Simulation summary

K4SiO4 (P21/c, no. 14), valence-band holes
functional: HSE06+SOC
remark: The holes are so heavy that they may hop rather than move in bands, which the calculation assumes
thermopower S with 1e+18 carriers/cm³ at 300 K: 774 μV/K
thermopower S with 1e+19 carriers/cm³ at 300 K: 576 μV/K
thermopower S with 1e+20 carriers/cm³ at 300 K: 377 μV/K
thermopower S with 1e+21 carriers/cm³ at 300 K: 176 μV/K

MgTi2O5 (C2/c), holes
functional: r2SCAN+SOC
thermopower S with 1e+18 carriers/cm³ at 300 K: 691 μV/K
thermopower S with 1e+19 carriers/cm³ at 300 K: 493 μV/K
thermopower S with 1e+20 carriers/cm³ at 300 K: 299 μV/K
thermopower S with 1e+21 carriers/cm³ at 300 K: 138 μV/K

berlinite-type GaPO4, valence-band holes
functional: r2SCAN+SOC
remark: The holes are so heavy that they may hop rather than move in bands, which the calculation assumes
thermopower S with 1e+18 carriers/cm³ at 300 K: 835 μV/K
thermopower S with 1e+19 carriers/cm³ at 300 K: 637 μV/K
thermopower S with 1e+20 carriers/cm³ at 300 K: 438 μV/K
thermopower S with 1e+21 carriers/cm³ at 300 K: 238 μV/K

CsSiP2O7F (P21, no. 4), valence-band holes
functional: HSE06+SOC
remark: The holes are so heavy that they may hop rather than move in bands, which the calculation assumes
thermopower S with 1e+18 carriers/cm³ at 300 K: 750 μV/K
thermopower S with 1e+19 carriers/cm³ at 300 K: 551 μV/K
thermopower S with 1e+20 carriers/cm³ at 300 K: 353 μV/K
thermopower S with 1e+21 carriers/cm³ at 300 K: 158 μV/K

SnHfO3 (R-3, no. 148), valence-band holes
functional: r2SCAN+SOC
thermopower S with 1e+18 carriers/cm³ at 300 K: 420 μV/K
thermopower S with 1e+19 carriers/cm³ at 300 K: 228 μV/K
thermopower S with 1e+20 carriers/cm³ at 300 K: 78 μV/K

C7H9N2NaO6 (P-1, no. 2), mobile electrons
functional: r2SCAN+SOC
remark: The undoped crystal's own electrons and holes change the coefficient by 10 μV/K or more up to 10¹⁹ per cm³ at 900 K, and the second set's often at heavier doping and lower temperature too. Those values hang on the gap, and on giving electrons and holes the same relaxation time. r2SCAN usually makes a gap too narrow. HSE06 gives these bands a gap of 2.17 eV; The electrons are so heavy that they may hop rather than move in bands, which the calculation assumes
thermopower S with 1e+18 carriers/cm³ at 300 K: -757 μV/K
thermopower S with 1e+19 carriers/cm³ at 300 K: -558 μV/K
thermopower S with 1e+20 carriers/cm³ at 300 K: -359 μV/K
thermopower S with 1e+21 carriers/cm³ at 300 K: -145 μV/K

BaO2 (Cmce, no. 64), valence-band holes
functional: r2SCAN+SOC
remark: The holes are so heavy that they may hop rather than move in bands, which the calculation assumes
thermopower S with 1e+18 carriers/cm³ at 300 K: 711 μV/K
thermopower S with 1e+19 carriers/cm³ at 300 K: 512 μV/K
thermopower S with 1e+20 carriers/cm³ at 300 K: 314 μV/K
thermopower S with 1e+21 carriers/cm³ at 300 K: 119 μV/K

Ba2ZnWO6 (Fm-3m), electrons
functional: HSE06+SOC
thermopower S with 1e+18 carriers/cm³ at 300 K: -658 μV/K
thermopower S with 1e+19 carriers/cm³ at 300 K: -460 μV/K
thermopower S with 1e+20 carriers/cm³ at 300 K: -266 μV/K
thermopower S with 1e+21 carriers/cm³ at 300 K: -102 μV/K